Calculated properties

PET-OMat-S (machine-learned potential) predicts that monoclinic NbFe2Au8 (C2/m) has a cell volume V of 373.1 Å³ and a number of atoms in the cell of 22. DFT (r2SCAN) predicts that tetragonal Y2ScPt2 (P4/mbm) has a cell volume V (Z = 2) of 225.0 Å³.